First-principles data

formula & space group & system & method & remark & result \\
\hline
Tl$_2$HgF$_8$ & C2/m & - & DFT (r2SCAN) & - & electron density of states mass 0.40 m_e; effective density of conduction states at 300 K 6.4e+18 per cm³; distance to the next conduction band 3.30 eV; hole mass 2.9 m_e; hole density of states mass 4.6 m_e; effective density of valence states at 300 K 2.5e+20 per cm³ \\
MgPdO$_3$ & R3c & - & DFT (r2SCAN) & - & quadrupole coupling size (O) 8.75 MHz; highest NQR line (O) 2.40 MHz \\
MnSn$_4$ & I4/mmm & (112) surface plane & r²SCAN+rVV10 & - & work function 4.20 eV \\
Zr$_2$CoNi$_6$ & C2/m & - & DFT (r2SCAN) & - & theoretical band gap 0.00 eV \\
Pt$_5$AlSn & P4/mmm & - & DFT (r2SCAN) & - & states at the Fermi level per eV per atom of its element (Pt 5d) 0.47; states at the Fermi level per eV per atom of its element (Al 3p) 0.11; states at the Fermi level per eV per atom of its element (Sn 5s) 0.024; states at the Fermi level per eV per atom of its element (Sn 5p) 0.25 \\
EuRh2Ge2 & I4/mmm & - & DFT (r2SCAN) & - & field gradient Vzz (Eu) -10.1 ×10²¹ V/m²; field gradient's asymmetry (Eu) 0.00; quadrupole coupling size (Eu) 222 MHz; highest NQR line (Eu) 66.5 MHz; field gradient Vzz (Rh) -0.96 ×10²¹ V/m²; field gradient's asymmetry (Rh) 0.00 \\
Mg$_2$MnTi$_3$O$_8$ & R3m & double counting: following, bands: pbesol, kelvin: 600 & PBEsol+DMFT at 600 K, paramagnetic, with an assumed rate for phonons & with mostly assumed scattering & resistivity at 600 K by DMFT 337 μΩ cm; Seebeck coefficient at 600 K by DMFT -52 μV/K \\
Ag2BiO3 & Pnna & - & DFT (r2SCAN) & - & interband ε2 (3 eV) 5.0; interband ε2 (5 eV) 4.9 \\